At the DFT (r2SCAN) level, fluorite-type MgF2 shows a ΔE relative to the rutile structure of 160.5 meV atom⁻¹.